First-principles data

r2SCAN meta-GGA gives Ta5Nb2Ge4C4 (No. 10) a unit cell volume of 426.0 Å³ and a number of formula units Z of 2. DFT-LDA gives Na4MgTe2BrCl (No. 107) a unit cell volume (Z = 2) of 445.4 Å³. r2SCAN meta-GGA predicts that Na2ZnO2 (P21/c) has a unit cell volume (20 atoms) of 252.0 Å³. r2SCAN meta-GGA predicts that FeZn (No. 123) has a cell volume V (2 atoms) of 25.02 Å³. DFT (PBEsol) gives ZnSnS3 (No. 148) a cell volume (hexagonal axes, 30 atoms) of 637.2 Å³. rVV10 gives C4N5S3 (No. 2) a volume of the unit cell (Z = 2) of 325.2 Å³. optB86b-vdW gives Sc3AlC (No. 65) a cell volume of 361.9 Å³, a number of atoms in the cell of 20 and a volume per atom of 18.10 Å³. r2SCAN+U predicts that Tl2CoO3 (No. 4) has a conventional cell volume of 199.1 Å³ and a number of atoms in the cell of 12. DFT (PBEsol) predicts that Pt2Si (Fm-3m) has a unit cell volume of 183.0 Å³ and a number of atoms in the cell of 12. DFT (PBEsol) gives CaMg2P2 (No. 164) a volume of the unit cell of 105.8 Å³, a number of formula units Z of 1 and a volume per atom of 21.15 Å³. DFT (PBEsol) predicts that Zr2AlN MAX phase has a unit-cell volume of 128.6 Å³, a number of atoms in the cell of 8 and a volume per atom of 16.08 Å³. DFT (PBE) predicts that Ba-122 (BaFe2As2) (remark: doubtful) has a unit-cell volume of 199.6 Å³ and a number of formula units Z of 2.